Simulation summary

[DFT-PBEsol] Ti3AuAl2 (space group P4/mmm): wavenumber of the lowest-lying optical phonon at the Brillouin zone centre (negative if imaginary) = 90.79 cm^-1
[DFT-r2SCAN] ordered Hg0.25Cd0.75Se (space group P-43m): calculated E_P at the smallest direct gap = 9.59 eV
[phonons at Γ and the response to a field (r²SCAN+rVV10)] Sr2CuBi (space group Fm-3m), temperature: 300, carriers: electrons, doping: 19: total (electronic + ionic) dielectric constant passed to AMSET = 43.5, effective POP energy = 15 meV
[DFT-r2SCAN] Sr2InTaO6 (space group P2_1/c), (010)-oriented surface, top layer O, then O and SrO: specific surface energy = 1.38 J m-2
[r²SCAN+rVV10] orthorhombic silicon diphosphide (space group Pnma): centroid of the Si-projected phonon DOS = 358 cm^-1, centroid of the P-projected phonon DOS = 294 cm^-1
[CHGNet 0.3.0+D3(BJ) (machine-learned potential)] RbKZnSn (space group P2_1/m), +1.2% biaxial strain in the (001) plane (remark: doubtful: it relaxed to a cell whose proportions differ from the given one's by over 8%): total energy per atom referenced to zero strain = 0.224 meV/atom, average of the two in-plane principal stresses (tension taken as positive) = 0.065 GPa
[DFT-r2SCAN] CuCrHfS4 (space group Cm): phonon cutoff frequency = 397 cm^-1, zone-center wavenumber ν_LO of the highest longitudinal mode = 392 cm^-1, mean phonon frequency = 215 cm^-1, Debye temperature θ_D from the average phonon frequency = 413 K, largest frequency gap in the phonon band structure = 0 cm^-1, E_ZPE = 40.0 meV/atom
[r²SCAN+rVV10] ZnGeO3(0001) (R-3) deposited on WSe2(0001) (P6_3/mmc): ideal work of separation = 0.468 J m-2, shortest interatomic distance across the interface = 2.86 Å, interface dipole = 0.442 eV
[DFT-r2SCAN] SrIn6 (space group P4/nbm): resistivity × MFP, worst axis = 34.8 ×10⁻¹⁶ Ω m²
[DFT-HSE06] MgCrSi4O10 (space group P4/ncc): largest unsigned sphere-projected magnetic moment among chromium sites = 3.10 Bohr magnetons
[DFT-r2SCAN] RbLi6NpO6 (space group R-3m): electron effective mass m_n* (density of states) = 13 m_0, CB effective density of states at room temperature = 1.2e+21 per cm³, gap to the next-higher conduction band in the same spin channel = 0.00 eV, energy separation to the opposite-spin conduction band minimum = 0.49 eV, hole effective mass = 19 m_0, density of states effective mass of holes = 7.4 m_0
[DFT-r2SCAN] Y3RhPt2Ga2Sn (space group Amm2): volume-specific absorption cross-section σ_abs/V of a small sphere in H₂O (400–700 nm) = 13 μm²/μm³, volume-specific absorption cross-section σ_abs/V of a small sphere in H₂O (700–1350 nm) = 7.5 μm²/μm³
[PET-MAD-S 1.6 (machine-learned potential)] Ag4Zn2InGa (space group Cmmm), +1.5% uniaxial strain along [001]: V/N = 17.1 Å³ per atom
[r²SCAN shifted to the HSE06 gap] Na2ZnAsH (space group P21/m): real part of the refractive index at 589 nm with the electric field 43° off the a axis = 2.58, n at 589 nm along the indicatrix axis 25° from the crystallographic c axis = 2.93, n (E ∥ b, λ = 589 nm) = 3.22
[DFT-r2SCAN] B5P2AsBi2 (space group C2): static dielectric constant ε_0 = 12.5
[DFT-r2SCAN] ScCo2CP (space group Cmcm): volume-specific absorption cross-section σ_abs/V of a small sphere in H₂O (400–700 nm) = 14 μm²/μm³, volume-specific absorption cross-section σ_abs/V of a small sphere in H₂O (700–1350 nm) = 4.9 μm²/μm³